First-principles data

1. Nd2Mn3CuGe4 [P-4m2]: r2SCAN+DMFT at 600 K with a fixed double counting resistivity's change with a tenth of the assumed scattering rate 0.00 %, paramagnet's power factor at 600 K by DMFT 0.0 μW/(cm K²), paramagnet's electronic thermal conductivity at 600 K by DMFT 5.6 W/(m K)